We ran r²SCAN + spin-orbit coupling on ordered Sn₀.₂₅Ge₀.₂₅Si₀.₅ in I4̄2d (remark: The undoped crystal's own electrons and holes change the coefficient by 10 μV/K or more up to 10¹⁹ per cm³ at 900 K, and the second set's often at heavier doping and lower temperature too. Those values hang on the gap, and on giving electrons and holes the same relaxation time. r2SCAN usually makes a gap too narrow. HSE06 gives these bands a gap of 0.97 eV) and found that its intrinsic carrier concentration at 600 K is 5.2e+16 cm^-3 and its intrinsic carrier concentration at 900 K is 1.1e+18 cm^-3.